First-principles data

Cs2CrO4 (Pnma, no. 62)
functional: DFT (LDA)
conventional cell volume: 538.4 Å³
number of atoms in the cell: 28
volume per atom: 19.23 Å³

SnMoS4 (Imma, no. 74)
functional: MACE-MPA-0 (machine-learned potential)
conventional cell volume: 531.7 Å³
number of formula units Z: 4

TiRhAs (F-43m)
functional: mBEEF
conventional cell volume: 197.3 Å³
number of atoms in the cell: 12
volume per atom: 16.44 Å³

spinel ZnIn2O4
functional: DFT-PBEsol
conventional cell volume: 713.0 Å³
number of formula units Z: 8

Sc3AlO2 (P63/mmc, no. 194)
functional: DFT-PBEsol
conventional cell volume: 165.1 Å³
number of formula units Z: 2

MnAlCr4S8 (F-43m, no. 216)
functional: DFT-r2SCAN
conventional cell volume: 1015 Å³
number of atoms in the cell: 56

YZrSb (P4/nmm)
functional: DFT-HSE06
conventional cell volume (6 atoms): 151.7 Å³

Ga4PAsSb2 (I-4, no. 82)
functional: PET-OMat-S (machine-learned potential)
conventional cell volume (16 atoms): 413.9 Å³

NaInGeO4 (I-4)
functional: SevenNet-l3i5+D3(BJ) (machine-learned potential)
conventional cell volume (Z = 2): 227.7 Å³
volume per atom: 16.26 Å³

MnCr2Se4 (P-1, no. 2)
functional: HISS
remark: doubtful
conventional cell volume (7 atoms): 145.2 Å³

K2CaZr3O8 (R3m, no. 160)
functional: DFT-r2SCAN
conventional cell volume (hexagonal axes, 42 atoms): 724.1 Å³

YPd5Te (P4/mmm, no. 123)
functional: DFT-PBEsol
conventional cell volume (Z = 1): 124.5 Å³
volume per atom: 17.79 Å³

Mg3ZnSe3Te (Pm)
functional: PET-OMAD-S (machine-learned potential)
conventional cell volume: 214.1 Å³
number of formula units Z: 1

Cu2BeGeTe4 (I-4)
functional: r²SCAN+rVV10
conventional cell volume: 403.7 Å³
number of formula units Z: 2
volume per atom: 25.23 Å³

Ca2Zr4MnZnAs7 (R3m, no. 160)
functional: DFT-r2SCAN
conventional cell volume (hexagonal axes): 961.7 Å³
number of formula units Z: 3

Ta3AgAu (I4mm, no. 107)
functional: DFT-r2SCAN
conventional cell volume: 175.2 Å³
number of atoms in the cell: 10
volume per atom: 17.52 Å³

NaBaSbS3 (P21/c, no. 14)
functional: r²SCAN+rVV10
conventional cell volume: 646.8 Å³
number of atoms in the cell: 24

Cu2InNbSe4 (Ama2)
functional: DFT-r2SCAN
conventional cell volume (Z = 4): 844.2 Å³

B6O (R-3m, no. 166)
functional: DFT-r2SCAN
conventional cell volume (hexagonal axes, Z = 6): 307.0 Å³

A15 V3Sb (Pm-3n, no. 223)
functional: AM05
conventional cell volume: 115.4 Å³
number of atoms in the cell: 8

RbPbBi (P63mc, no. 186)
functional: DFT (LDA)
conventional cell volume: 234.8 Å³
number of atoms in the cell: 6

Bi2ScAlO6 (P-6m2, no. 187)
functional: DFT-PBEsol
conventional cell volume (10 atoms): 136.7 Å³

Tl2HfS3 (C2/m)
functional: DFT-r2SCAN
conventional cell volume (Z = 4): 637.2 Å³

Mo2Cu3Ni (P-6m2, no. 187)
functional: DFT-r2SCAN
conventional cell volume: 77.82 Å³
number of atoms in the cell: 6